Calculated properties

amorphous SiO2/largely crystalline HfO2 with an oxide layer of 50% Eu and 50% Rb | r2SCAN with HSE06's opening (remark: a learned potential made the glass; 4f levels left out) | theoretical slab energy gap (E$_{c}$ − E$_{v}$) 4.490 eV
amorphous SiO2/largely crystalline HfO2 with an oxide layer of 50% Al and 50% Ra | r2SCAN with HSE06's opening (remark: a learned potential made the glass) | theoretical slab energy gap (E$_{c}$ − E$_{v}$) 4.780 eV
a-SiO$_{2}$/largely crystalline HfO$_{2}$ stack with a dipole layer of 75% Ga/25% Pr oxide | r2SCAN with HSE06's opening (remark: a learned potential made the glass; 4f levels left out) | theoretical slab energy gap (E$_{c}$ − E$_{v}$) 4.915 eV
a-SiO$_{2}$/largely crystalline HfO$_{2}$ stack with a dipole layer of 50% Al/50% B oxide | r2SCAN with HSE06's opening (remark: a learned potential made the glass) | theoretical slab energy gap (E$_{c}$ − E$_{v}$) 4.957 eV